DFT results

Within r²SCAN, GdAl3C3 in P6_3/mmc, #194 is found to have a volume of the conventional unit cell of 177.5 Å³ and a number of atoms in the cell of 14.
Ni3Fe2O6 in C2/m, #12 was studied in r2SCAN+U, where its cell volume (Z = 2) equals 219.6 Å³ and its volume per atom equals 9.980 Å³.